DFT results

r²SCAN with spin–orbit coupling run on Tl2PdSe2 [Pbam] (remark: The undoped crystal's own electrons and holes change the coefficient by 10 μV/K or more up to 10²⁰ per cm³ at 300 K, up to 10²⁰ at 600 K and up to 10²¹ at 900 K, and the second set's often at heavier doping and lower temperature too. Those values, of which some even have their sign reversed, hang on the overlap, and on giving electrons and holes the same relaxation time. r2SCAN can close a real gap. HSE06 gives these bands a gap of 0.11 eV) finished: undoped Seebeck coefficient with scattering by density of states (300 K) = 21 μV/K, undoped Seebeck coefficient with scattering by density of states (600 K) = 24 μV/K, undoped Seebeck coefficient with scattering by density of states (900 K) = 19 μV/K
HSE06 with spin–orbit coupling run on BaAu₂SiSe₃S [No. 1] finished: undoped Seebeck coefficient with scattering by density of states (900 K) = -412 μV/K